DFT results

r²SCAN+rVV10 gives La5PtTe4 in I4/mmm, #139 a formation energy per atom of -1.68 eV per atom.
DFT-LDA gives full-Heusler Mn2VAl a formation energy per atom of -0.26 eV per atom.
r2SCAN meta-GGA predicts that Sc3PtGa5 in P-62m, #189 has a formation energy per atom of -0.87 eV per atom.
rev-vdW-DF2 gives CaSbAsO6 in P312, #149 (remark: doubtful: it includes the strain energy of another functional's geometry) a formation energy per atom of -1.98 eV per atom.
r²SCAN+rVV10 predicts that AsSF in P21/m, #11 has a formation energy per atom of -1.06 eV per atom.
r²SCAN+U+rVV10 predicts that CsRbFe2Br8 in P-1 has a formation energy per atom of -1.14 eV per atom.
r²SCAN+rVV10 gives Y2Fe in I4/mmm, #139 a formation energy per atom of 0.17 eV per atom.
r2SCAN meta-GGA gives SrZr2VN5 in Imm2, #44 a formation energy per atom of -1.45 eV per atom.